First-principles data

| Compound | Space group | Functional | Result |
|---|---|---|---|
| Pd₃Se₄ | Cmcm, no. 63 | r²SCAN | cell volume V 696.1 Å³; number of formula units Z 4; volume per atom 24.86 Å³ |
| CuNi2O3 | C2/m | r2SCAN+U | unit cell volume 112.9 Å³; number of atoms in the cell 12 |
| Zr₃GaN | Cmcm, no. 63 | r²SCAN | cell volume 343.2 Å³; number of atoms in the cell 20 |
| InGaAl₄N₆ | R3, no. 146 | GGA-PBE | unit cell volume (hexagonal axes, 36 atoms) 418.5 Å³; volume per atom 11.62 Å³ |
| RhAuIn₄ | P4/mmm, no. 123 | HSE | unit cell volume 133.9 Å³; number of formula units Z 1 |
| MgZnSbN₃ | Cmc2₁, no. 36 | r2SCAN+rVV10 | unit-cell volume (24 atoms) 313.7 Å³; volume per atom 13.07 Å³ |
| UAuSb₂ | P4/nmm, no. 129 | SevenNet-0 (machine-learned potential) | unit cell volume (8 atoms) 191.2 Å³; volume per atom 23.90 Å³ |
| V₃B₄ | Immm, no. 71 | r²SCAN | unit cell volume 118.1 Å³; number of atoms in the cell 14 |
| C₄H₁₂FeN₁₀S₄ | P-1, no. 2 | r2SCAN+rVV10 | unit-cell volume (Z = 1) 329.5 Å³; volume per atom 10.63 Å³ |
| Hf2CN4 | P-3m1 | HSE | conventional cell volume (Z = 1) 86.13 Å³ |
| aluminium orthophosphate (AlPO₄) | P2/c, no. 13 | r²SCAN | unit-cell volume 94.92 Å³; number of atoms in the cell 12 |
| ordered Mg₀.₂₅Hg₀.₇₅O | C2, no. 5 | r2SCAN+rVV10 | volume of the conventional unit cell (32 atoms) 444.8 Å³ |